First-principles data

Y3HfO (Pm-3m, No. 221) | DFT-LDA | volume of the unit cell: 104.2 Å³ | number of formula units Z: 1 | volume per atom: 20.84 Å³